formula  symmetry  method  result
La3Mg2Ga4  C2/m  r²SCAN  maximum ρλ over the transport axes 51.6 ×10⁻¹⁶ Ω m²
Sc4Pt3Sn  R-3m  r²SCAN  maximum ρλ over the transport axes 19.4 ×10⁻¹⁶ Ω m²
Ba2SrAu  Cmcm  r²SCAN  maximum ρλ over the transport axes 42.7 ×10⁻¹⁶ Ω m²; current spin polarization 11 %
NiInO3  Pnma  r²SCAN+U  maximum ρλ over the transport axes 48.7 ×10⁻¹⁶ Ω m²; current spin polarization 100 %